Compound  Symmetry  Functional  Remark  Longitudinal wave velocity [km/s]  Transverse wave speed c$_T$ [km/s]  Mean acoustic wave velocity [km/s]  Θ$_D$ [K]  Minimum lattice thermal conductivity κ$_{min}$ [W/(m·K)]
Zr10Ir3Pt3  P-62m  DFT-r2SCAN  metallic, and in good metals electrons carry most of the heat  4.49  1.97  2.22  246  0.65
tetragonal CaCu$_2$Ga$_2$  P4/nmm  DFT-r2SCAN  metallic, and in good metals electrons carry most of the heat  4.43  2.14  2.41  277  0.72